First-principles data

AlPtMo5Ti (Pmm2, no. 25)
functional: r²SCAN-L
unit-cell volume: 124.4 Å³
number of atoms in the cell: 8

Al2CuAsSe2 (I-4m2, no. 119)
functional: PBEsol
unit-cell volume: 262.4 Å³
number of formula units Z: 2

cesium hexachlorocerate(IV) (Fm-3m, no. 225)
functional: r²SCAN+rVV10
cell volume V: 1158 Å³
number of formula units Z: 4

Cu3PSe4 (Pmn21)
functional: r²SCAN+rVV10
cell volume (16 atoms): 321.8 Å³

NpNa2I8 (C2/m, no. 12)
functional: r²SCAN+rVV10
unit cell volume: 950.4 Å³
number of atoms in the cell: 22
volume per atom: 43.20 Å³

half-Heusler PbNiTi
functional: r2SCAN
volume of the unit cell (12 atoms): 216.1 Å³

Cs3Ta2NbO9 (P-3m1)
functional: SevenNet-l3i5 (machine-learned potential)
volume of the conventional unit cell (Z = 1): 214.9 Å³

BiCd2O6P (P212121, no. 19)
functional: r2SCAN
volume of the unit cell: 566.8 Å³
number of atoms in the cell: 40
volume per atom: 14.17 Å³

AlBaF6 (Fm-3m, no. 225)
functional: HSE06
unit-cell volume: 677.8 Å³
number of formula units Z: 4

RuCaN3 (Cmcm, no. 63)
functional: PET-OMat-S (machine-learned potential)
unit cell volume: 275.8 Å³
number of formula units Z: 4

VTa2N3 (P-6, no. 174)
functional: PBEsol
unit-cell volume (Z = 1): 62.96 Å³
volume per atom: 10.49 Å³

body-centered cubic silver
functional: rSCAN
unit-cell volume (2 atoms): 34.82 Å³

SnZrO3 (P4mm)
functional: MACE-MPA-0 (machine-learned potential)
unit cell volume (Z = 1): 76.04 Å³

Al9Nb2Ta (Fmmm, no. 69)
functional: r2SCAN
volume of the conventional unit cell: 754.5 Å³
number of atoms in the cell: 48
volume per atom: 15.72 Å³

NiCr7La2 (I41md, no. 109)
functional: PBE
volume of the conventional unit cell: 661.6 Å³
number of formula units Z: 4

chromium trihydride (Pm-3m, no. 221)
functional: r2SCAN
unit-cell volume (4 atoms): 21.34 Å³
volume per atom: 5.334 Å³